Simulation summary

the Pt-Au compound PtAu<sub>8</sub> (space group #139) was studied in PET-OMAD-S (machine-learned potential), where its unit cell volume equals 300.1 Å³, its number of formula units Z equals 2 and its volume per atom equals 16.67 Å³.

Within EAM (force field), Co2PtNi (space group Pmmm) is found to have a cell volume V of 47.09 Å³ and a number of formula units Z of 1.

K<sub>5</sub>HBr<sub>4</sub> (space group #139) was studied in PBEsol, where its unit cell volume (Z = 2) equals 670.2 Å³.

Bi<sub>2</sub>O<sub>2</sub>(NO<sub>2</sub>)Cl (space group #35) was studied in r2SCAN, where its cell volume V equals 255.7 Å³ and its number of formula units Z equals 2.

K2H2S (space group C2/c) was studied in MACE-MPA-0 (machine-learned potential), where its unit cell volume (Z = 4) equals 471.1 Å³.

AcThPO<sub>2</sub> (space group #156) was studied in r2SCAN, where its volume of the unit cell equals 103.8 Å³ and its number of atoms in the cell equals 5.

MgIn2Se4 (space group I-4) was studied in LAK, where its conventional cell volume (Z = 2) equals 418.4 Å³.

MoBr<sub>3</sub> (molybdenum bromide) (space group #167) was studied in r2SCAN+rVV10 (remark: not the ground state), where its volume of the conventional unit cell (hexagonal axes, Z = 6) equals 632.5 Å³.

Within PBEsol, Sr<sub>2</sub>ZrSnO<sub>6</sub> (strontium zirconium tin oxide) (space group #87) is found to have a conventional cell volume (Z = 2) of 270.2 Å³ and a volume per atom of 13.51 Å³.

MgRuO3 (space group Pnma) was studied in MACE-MPA-0 (machine-learned potential), where its cell volume equals 206.8 Å³ and its number of formula units Z equals 4.

PtGaSi (platinum gallium silicide) (space group #129) was studied in optB86b-vdW, where its volume of the conventional unit cell equals 101.5 Å³ and its number of atoms in the cell equals 6.

Cd<sub>2</sub>ZnSSe<sub>2</sub> (space group #8) was studied in r2SCAN, where its conventional cell volume (24 atoms) equals 613.7 Å³.